Q: What does HSE06 with spin–orbit coupling give for GeSb2Te4 [R3m]?
A: The intrinsic Seebeck coefficient along the a axis at room temperature is 0 μV/K, the intrinsic Seebeck coefficient along the a axis at 600 K is 3 μV/K, the intrinsic Seebeck coefficient along the a axis at 900 K is 2 μV/K, the Seebeck tensor component S_cc at room temperature without doping is 89 μV/K, the Seebeck tensor component S_cc at 600 K without doping is 106 μV/K and the Seebeck tensor component S_cc at 900 K without doping is 100 μV/K.

Q: What does HSE06 with spin–orbit coupling give for PdYAs [Pnma]?
A: The Seebeck coefficient S of the undoped material at room temperature is 0 μV/K, the Seebeck coefficient S of the undoped material at 600 K is -6 μV/K and the Seebeck coefficient S of the undoped material at 900 K is -12 μV/K.

Task: estimate the r2SCAN with spin–orbit coupling result for TaCl4 [C2/m] (remark: The undoped crystal's own electrons and holes change the coefficient by 10 μV/K or more up to 10¹⁹ per cm³ at 900 K, and the second set's often at heavier doping and lower temperature too. Those values, of which some even have their sign reversed, hang on the gap, and on giving electrons and holes the same relaxation time. r2SCAN usually makes a gap too narrow. HSE06 gives these bands a gap of 2.09 eV; The holes are so heavy that they may hop rather than move in bands, which the calculation assumes).
Answer: Seebeck coefficient along the maximum-conductivity direction at zero doping and T = 900 K -827 μV/K, Seebeck coefficient S of the undoped material at 900 K along the axis of second-highest conductivity -772 μV/K and Seebeck coefficient α without doping (third most conductive axis, T = 900 K) -806 μV/K

Task: estimate the r2SCAN with spin–orbit coupling result for Cd4TeSe3 [R3m] (remark: The undoped crystal's own electrons and holes change the coefficient by 10 μV/K or more up to 10¹⁹ per cm³ at 600 K and up to 10¹⁹ at 900 K, and the second set's often at heavier doping and lower temperature too. Those values, of which some even have their sign reversed, hang on the gap, and on giving electrons and holes the same relaxation time. r2SCAN usually makes a gap too narrow. HSE06 gives these bands a gap of 0.63 eV).
Answer: intrinsic Seebeck coefficient along the a axis at room temperature -163 μV/K, intrinsic Seebeck coefficient along the a axis at 600 K -100 μV/K, intrinsic Seebeck coefficient along the a axis at 900 K -85 μV/K, Seebeck tensor component S_cc at room temperature without doping -529 μV/K, Seebeck tensor component S_cc at 600 K without doping -325 μV/K and Seebeck tensor component S_cc at 900 K without doping -265 μV/K

Task: estimate the r2SCAN with spin–orbit coupling result for half-Heusler PtTiGe (remark: The undoped crystal's own electrons and holes change the coefficient by 10 μV/K or more up to 10¹⁹ per cm³ at 900 K, and the second set's often at heavier doping and lower temperature too. Those values hang on the gap, and on giving electrons and holes the same relaxation time).
Answer: Seebeck coefficient S of the undoped material at 600 K -208 μV/K and Seebeck coefficient S of the undoped material at 900 K -53 μV/K

Q: What does r2SCAN with spin–orbit coupling give for rhombohedral InSe (remark: The undoped crystal's own electrons and holes change the coefficient by 10 μV/K or more up to 10¹⁸ per cm³ at 900 K, and the second set's often at heavier doping and lower temperature too. Those values hang on the gap, and on giving electrons and holes the same relaxation time. r2SCAN usually makes a gap too narrow. HSE06 gives these bands a gap of 1.13 eV)?
A: The Seebeck coefficient S of the undoped material at 600 K is -295 μV/K and the Seebeck coefficient S of the undoped material at 900 K is -208 μV/K.

Q: What does r2SCAN with spin–orbit coupling give for TiSc3Ag3S8 [R-3m] (remark: The undoped crystal's own electrons and holes change the coefficient by 10 μV/K or more up to 10¹⁹ per cm³ at 900 K, and the second set's often at heavier doping and lower temperature too. Those values hang on the gap, and on giving electrons and holes the same relaxation time. r2SCAN usually makes a gap too narrow. HSE06 gives these bands a gap of 1.61 eV)?
A: The Seebeck coefficient S of the undoped material at 600 K is 490 μV/K and the Seebeck coefficient S of the undoped material at 900 K is 376 μV/K.

Q: What does r2SCAN with spin–orbit coupling give for CaSrGe [Pnma] (remark: The undoped crystal's own electrons and holes change the coefficient by 10 μV/K or more up to 10¹⁸ per cm³ at 600 K and up to 10¹⁹ at 900 K, and the second set's often at heavier doping and lower temperature too. Those values, of which some even have their sign reversed, hang on the gap, and on giving electrons and holes the same relaxation time. r2SCAN usually makes a gap too narrow)?
A: The Seebeck coefficient S of the undoped material at 600 K is -335 μV/K and the Seebeck coefficient S of the undoped material at 900 K is -270 μV/K.

Task: estimate the r2SCAN with spin–orbit coupling result for Zr3Al4C6 [R-3m] (remark: The undoped crystal's own electrons and holes change the coefficient by 10 μV/K or more up to 10²¹ per cm³ at 300 K, up to 10²¹ at 600 K and up to 10²¹ at 900 K, and the second set's often at heavier doping and lower temperature too. Those values hang on the overlap, and on giving electrons and holes the same relaxation time. r2SCAN can close a real gap. HSE06 gives these bands no gap).
Answer: Seebeck coefficient S of the undoped material at room temperature 2 μV/K and Seebeck coefficient S of the undoped material at 900 K 4 μV/K

Q: What does r2SCAN with spin–orbit coupling give for TaLi2O3 [C2/m] (remark: The undoped crystal's own electrons and holes change the coefficient by 10 μV/K or more up to 10¹⁸ per cm³ at 600 K and up to 10¹⁹ at 900 K, and the second set's often at heavier doping and lower temperature too. Those values hang on the gap, and on giving electrons and holes the same relaxation time. r2SCAN usually makes a gap too narrow. HSE06 gives these bands a gap of 1.46 eV)?
A: The Seebeck coefficient along the maximum-conductivity direction at zero doping and T = 600 K is -24 μV/K, the Seebeck coefficient along the maximum-conductivity direction at zero doping and T = 900 K is -38 μV/K, the Seebeck coefficient S of the undoped material at 600 K along the axis of second-highest conductivity is 475 μV/K, the Seebeck coefficient S of the undoped material at 900 K along the axis of second-highest conductivity is 394 μV/K, the Seebeck coefficient α without doping (third most conductive axis, T = 600 K) is -468 μV/K and the Seebeck coefficient α without doping (third most conductive axis, T = 900 K) is -324 μV/K.

Q: What does r2SCAN with spin–orbit coupling give for SnCuDy [P6_3mc] (remark: The undoped crystal's own electrons and holes change the coefficient by 10 μV/K or more up to 10²⁰ per cm³ at 300 K, up to 10²⁰ at 600 K and up to 10²¹ at 900 K, and the second set's often at heavier doping and lower temperature too. Those values, of which some even have their sign reversed, hang on the overlap, and on giving electrons and holes the same relaxation time. r2SCAN can close a real gap. In the DFT code and without spin-orbit coupling, HSE06 gives these bands no gap)?
A: The Seebeck coefficient S of the undoped material at room temperature is -13 μV/K, the Seebeck coefficient S of the undoped material at 600 K is -24 μV/K and the Seebeck coefficient S of the undoped material at 900 K is -31 μV/K.

Q: What does HSE06 with spin–orbit coupling give for InBi3S6 [Cmc2_1]?
A: The Seebeck coefficient S of the undoped material at 900 K is -148 μV/K.

Q: What does HSE06 with spin–orbit coupling give for TaCoSi [Pnma]?
A: The Seebeck tensor component S_cc at room temperature without doping is 10 μV/K, the Seebeck tensor component S_cc at 600 K without doping is 10 μV/K and the Seebeck tensor component S_cc at 900 K without doping is 8 μV/K.

Q: What does r2SCAN with spin–orbit coupling give for YbCsBr3 [Pm-3m] (remark: The undoped crystal's own electrons and holes change the coefficient by 10 μV/K or more up to 10¹⁸ per cm³ at 300 K, up to 10²⁰ at 600 K and up to 10²¹ at 900 K, and the second set's often at heavier doping and lower temperature too. Those values, of which some even have their sign reversed, hang on the gap, and on giving electrons and holes the same relaxation time. r2SCAN usually makes a gap too narrow. HSE06 gives these bands a gap of 2.36 eV; The holes are so heavy that they may hop rather than move in bands, which the calculation assumes)?
A: The Seebeck coefficient S of the undoped material at room temperature is -648 μV/K, the Seebeck coefficient S of the undoped material at 600 K is -308 μV/K and the Seebeck coefficient S of the undoped material at 900 K is -254 μV/K.

Task: estimate the HSE06 with spin–orbit coupling result for Mg5Pd10Si16 [F-43m].
Answer: Seebeck coefficient S of the undoped material at room temperature -77 μV/K, Seebeck coefficient S of the undoped material at 600 K -59 μV/K and Seebeck coefficient S of the undoped material at 900 K -47 μV/K

Task: estimate the HSE06 result for NdCsTe2 [R-3m].
Answer: Seebeck coefficient S of the undoped material at 900 K -204 μV/K

Task: estimate the HSE06 with spin–orbit coupling result for NaMgAs [P4/nmm].
Answer: intrinsic Seebeck coefficient along the a axis at 900 K -588 μV/K and Seebeck tensor component S_cc at 900 K without doping -860 μV/K

Task: estimate the r2SCAN with spin–orbit coupling result for SnBeCu2Te4 [I-4] (remark: The undoped crystal's own electrons and holes change the coefficient by 10 μV/K or more up to 10¹⁸ per cm³ at 300 K, up to 10¹⁹ at 600 K and up to 10²⁰ at 900 K, and the second set's often at heavier doping and lower temperature too. Those values, of which some even have their sign reversed, hang on the gap, and on giving electrons and holes the same relaxation time. r2SCAN usually makes a gap too narrow. HSE06 gives these bands a gap of 0.57 eV).
Answer: intrinsic Seebeck coefficient along the a axis at room temperature -87 μV/K, intrinsic Seebeck coefficient along the a axis at 600 K -65 μV/K, intrinsic Seebeck coefficient along the a axis at 900 K -45 μV/K, Seebeck tensor component S_cc at room temperature without doping -73 μV/K, Seebeck tensor component S_cc at 600 K without doping -26 μV/K and Seebeck tensor component S_cc at 900 K without doping 11 μV/K

Task: estimate the HSE06 with spin–orbit coupling result for rock-salt LuBi [Fm-3m].
Answer: Seebeck coefficient S of the undoped material at room temperature -7 μV/K, Seebeck coefficient S of the undoped material at 600 K -14 μV/K and Seebeck coefficient S of the undoped material at 900 K -19 μV/K

Task: estimate the r2SCAN with spin–orbit coupling result for PdCs2C2 [P-3m1].
Answer: Seebeck coefficient S of the undoped material at 900 K -49 μV/K

Task: estimate the HSE06 with spin–orbit coupling result for Ga2BaTe4 [Cccm].
Answer: Seebeck coefficient S of the undoped material at 600 K -405 μV/K and Seebeck coefficient S of the undoped material at 900 K -289 μV/K

Task: estimate the r2SCAN with spin–orbit coupling result for CuAgGeSe3 [Cc] (remark: The undoped crystal's own electrons and holes change the coefficient by 10 μV/K or more up to 10¹⁹ per cm³ at 300 K, up to 10²⁰ at 600 K and up to 10²⁰ at 900 K, and the second set's often at heavier doping and lower temperature too. Those values, of which some even have their sign reversed, hang on the gap, and on giving electrons and holes the same relaxation time. r2SCAN usually makes a gap too narrow. HSE06 gives these bands a gap of 0.41 eV).
Answer: Seebeck coefficient along the maximum-conductivity direction at zero doping and T = 300 K -9 μV/K, Seebeck coefficient along the maximum-conductivity direction at zero doping and T = 600 K -3 μV/K, Seebeck coefficient along the maximum-conductivity direction at zero doping and T = 900 K -38 μV/K, Seebeck coefficient S of the undoped material at room temperature along the axis of second-highest conductivity -114 μV/K, Seebeck coefficient S of the undoped material at 600 K along the axis of second-highest conductivity -104 μV/K and Seebeck coefficient S of the undoped material at 900 K along the axis of second-highest conductivity -83 μV/K

Task: estimate the r2SCAN with spin–orbit coupling result for marcasite-type RuSb2 [Pnnm] (remark: The undoped crystal's own electrons and holes change the coefficient by 10 μV/K or more up to 10¹⁸ per cm³ at 300 K, up to 10²⁰ at 600 K and up to 10²⁰ at 900 K, and the second set's often at heavier doping and lower temperature too. Those values hang on the gap, and on giving electrons and holes the same relaxation time. HSE06 gives these bands a gap of 0.52 eV).
Answer: Seebeck tensor component S_cc at room temperature without doping -57 μV/K, Seebeck tensor component S_cc at 600 K without doping -27 μV/K and Seebeck tensor component S_cc at 900 K without doping -20 μV/K

Task: estimate the r2SCAN with spin–orbit coupling result for ZrS3 [Cmcm] (remark: The undoped crystal's own electrons and holes change the coefficient by 10 μV/K or more up to 10¹⁸ per cm³ at 900 K, and the second set's often at heavier doping and lower temperature too. Those values hang on the gap, and on giving electrons and holes the same relaxation time. r2SCAN usually makes a gap too narrow. HSE06 gives these bands a gap of 1.82 eV).
Answer: Seebeck coefficient S of the undoped material at 900 K -334 μV/K

Q: What does r2SCAN with spin–orbit coupling give for ZrBa2Se2S2 [I4/mmm] (remark: The undoped crystal's own electrons and holes change the coefficient by 10 μV/K or more up to 10¹⁸ per cm³ at 600 K and up to 10¹⁹ at 900 K, and the second set's often at heavier doping and lower temperature too. Those values, of which some even have their sign reversed, hang on the gap, and on giving electrons and holes the same relaxation time. r2SCAN usually makes a gap too narrow. HSE06 gives these bands a gap of 1.03 eV)?
A: The Seebeck coefficient S of the undoped material at room temperature is -536 μV/K, the Seebeck coefficient S of the undoped material at 600 K is -330 μV/K and the Seebeck coefficient S of the undoped material at 900 K is -259 μV/K.

Task: estimate the HSE06 with spin–orbit coupling result for AuNa2As [Cmcm].
Answer: intrinsic Seebeck coefficient along the a axis at 600 K -415 μV/K, intrinsic Seebeck coefficient along the a axis at 900 K -305 μV/K, Seebeck coefficient along b at zero doping and T = 600 K -268 μV/K, Seebeck coefficient along b at zero doping and T = 900 K -201 μV/K, Seebeck tensor component S_cc at 600 K without doping -178 μV/K and Seebeck tensor component S_cc at 900 K without doping -158 μV/K

Task: estimate the HSE06 with spin–orbit coupling result for CdCuAgSiTe4 [I-4].
Answer: intrinsic Seebeck coefficient along the a axis at 600 K -455 μV/K, intrinsic Seebeck coefficient along the a axis at 900 K -298 μV/K, Seebeck tensor component S_cc at 600 K without doping -338 μV/K and Seebeck tensor component S_cc at 900 K without doping -177 μV/K

Task: estimate the HSE06 with spin–orbit coupling result for ScAgCa2Te4 [P2/m].
Answer: Seebeck coefficient S of the undoped material at 600 K -32 μV/K and Seebeck coefficient S of the undoped material at 900 K -60 μV/K

Q: What does r2SCAN with spin–orbit coupling give for Se [C222_1]?
A: The Seebeck coefficient S of the undoped material at 900 K is -126 μV/K.

Q: What does r2SCAN with spin–orbit coupling give for Sb2TeS2 [R3m] (remark: The undoped crystal's own electrons and holes change the coefficient by 10 μV/K or more up to 10¹⁸ per cm³ at 600 K and up to 10¹⁹ at 900 K, and the second set's often at heavier doping and lower temperature too. Those values hang on the gap, and on giving electrons and holes the same relaxation time. r2SCAN usually makes a gap too narrow. HSE06 gives these bands a gap of 0.70 eV)?
A: The Seebeck coefficient S of the undoped material at 600 K is 85 μV/K and the Seebeck coefficient S of the undoped material at 900 K is 67 μV/K.

Q: What does r2SCAN with spin–orbit coupling give for Pb(SeO3)2 [P21/c]?
A: The Seebeck coefficient along the maximum-conductivity direction at zero doping and T = 900 K is -870 μV/K and the Seebeck coefficient S of the undoped material at 900 K along the axis of second-highest conductivity is -848 μV/K.

Q: What does HSE06 with spin–orbit coupling give for Ag2In2Se3S [C2]?
A: The Seebeck coefficient along the maximum-conductivity direction at zero doping and T = 600 K is -606 μV/K, the Seebeck coefficient along the maximum-conductivity direction at zero doping and T = 900 K is -443 μV/K, the Seebeck coefficient S of the undoped material at 600 K along the axis of second-highest conductivity is -735 μV/K, the Seebeck coefficient S of the undoped material at 900 K along the axis of second-highest conductivity is -494 μV/K, the Seebeck coefficient α without doping (third most conductive axis, T = 600 K) is -795 μV/K and the Seebeck coefficient α without doping (third most conductive axis, T = 900 K) is -529 μV/K.